DFT results

formula	symmetry	system	functional	remark	result
Mg2Ga2SeS4	P-3m1	Mg vacancy	DD-RSH-CAM	-	(2+/0) defect level above the top of the valence band 0.69 eV; (2+/0) defect level below the bottom of the conduction band 1.17 eV
C3H6CrN2O6	P2_1/m, no. 11	-2.25% (001) biaxial strain	SG4	doubtful	hole eff. mass (directional harmonic avg.) 4.731 m₀
Li3Sr3La5O12	Pm	-	r2SCAN	-	average volume per atom 14.5 Å^3/atom
Y4NiCu3	Pm	-	r2SCAN	-	bulk elastic modulus 75 GPa
W3Fe3C (tungsten iron carbide)	Fd-3m, no. 227	-	r2SCAN	-	elastic shear modulus 132 GPa; modulus of elasticity 339 GPa; Poisson's ratio 0.28; crystallographic density Dx 13.9 g/cm³; bulk modulus B 254 GPa; Ranganathan–Ostoja-Starzewski anisotropy index 0.08
O1 Se1 Ta1	P2_1/c, no. 14	-	r²SCAN+rVV10	-	hole DOS mass mdh 1.8 m₀; VB effective density of states at 300 K 6.1e+19 cm^-3; energy separation between the two highest valence bands 0.01 eV
Sr2Pt4AuSi3 (strontium platinum gold silicide)	P-4m2, no. 115	-	r2SCAN	-	imaginary part of the interband dielectric function at 0.5 eV 77; imaginary part of the interband dielectric function at 0.75 eV 47; imaginary part of the interband dielectric function at 1 eV 31; imaginary part of the interband dielectric function at 1.25 eV 22; imaginary part of the interband dielectric function at 1.5 eV 19; imaginary part of the interband dielectric function at 2 eV 12
Al1 Cr3 Fe1 Mg1 O8	P1, no. 1	-	r²SCAN+U	-	elastic tensor component C44 105 GPa; elastic tensor component C55 109 GPa; elastic tensor component C66 47.3 GPa; elastic tensor component C14 -1.8 GPa; elastic tensor component C15 -1.9 GPa; elastic tensor component C16 1.7 GPa
La2US5 (lanthanum uranium sulfide)	Pnma, no. 62	-	r2SCAN	-	enthalpy of formation -2.31 eV/atom
PbZrO3(011) (Pbam) contacted by NiS(11-20) (R3m)	-	-	r²SCAN+rVV10 with HSE06 band edges	this method failed a lab check: a barrier's change between two metals on one substrate	n-type SBH 1.87 eV; p-type SBH 1.66 eV
As6 Bi16 Gd1 In1 Te18	P1, no. 1	-	r²SCAN+rVV10	-	crystallographic density Dx 7.54 g/cm³; decomposition energy ΔEd (compound minus competing phases) 87 meV atom⁻¹; cohesion energy 2.86 eV/atom
KScSe2 (potassium scandium selenide)	P-3m1, no. 164	-	optB88-vdW	-	enthalpy of formation -1.71 eV/atom
C4 Ge1 Si3	Pmn2_1, no. 31	-	G0W0 from r²SCAN, with spin-orbit coupling where it matters, averaged at 300 K, over all directions	-	direction-averaged hole mass from G0W0 1.03 m₀
Ca2 F1 N2	C2/c, no. 15	-	HSE06 + spin-orbit coupling	-	thermopower S at 300 K (undoped, direction of third-highest electrical conductivity) -1 uV/K; thermopower S at 600 K (undoped, direction of third-highest electrical conductivity) -2 uV/K; thermopower S at 900 K (undoped, direction of third-highest electrical conductivity) -2 uV/K
Mg2 S2 Se1 Zn1	Cmc2_1, no. 36	calculated at 300 K	r2SCAN	-	κL ∥ a (within one 100 nm grain) 4.4 W/(m K); b-axis lattice thermal conductivity of a single 100 nm grain 5.0 W/(m K); c-axis lattice thermal conductivity of a single 100 nm grain 7.0 W/(m K)
BaAl4O7 (barium aluminum oxide)	Pmn2_1, no. 31	carbon substituting for oxygen (C(O)), Wyckoff position 4b at (0.22, 0.86, 0.33)	r²SCAN with HSE06 band edges	-	number of unpaired electrons (q = +4) 0.00; number of unpaired electrons (q = +3) 1; number of unpaired electrons (q = +2) 0.00; number of unpaired electrons (q = +1) 1; number of unpaired electrons (q = 0) 0.00; number of unpaired electrons (q = -1) 1